First-principles data

[PBEsol+DMFT] LaCoPdP2 in P4/nmm, No. 129: γ = 4.745 mJ/(mol K²)
[PBEsol+DMFT] Co4Si in I4/m: γ = 35.550 mJ/(mol K²)
[PBEsol+DMFT] Pd3In2Sn3 in R-3m, No. 166, at 5 GPa: γ = 6.192 mJ/(mol K²)
[PBEsol+DMFT] Hf3Si, (111)-oriented slab, about 7 Å thick, with Ti for the outermost Hf: γ = 18.588 mJ/(mol K²)
[PBEsol+DMFT] (100) LaRhNiSi2 surface in I-4m2, No. 119, 4.1 Å film: γ = 9.810 mJ/(mol K²)
[PBEsol+DMFT] Ni2Pd7 in Fmmm, No. 69: γ = 54.342 mJ/(mol K²)
[PBEsol+DMFT] RuAu in P4/nmm: γ = 4.712 mJ/(mol K²)
[PBEsol+DMFT] TiBr2Cl in Amm2, No. 38, +0.5% biaxial strain in the (100) plane: γ = 15.816 mJ/(mol K²)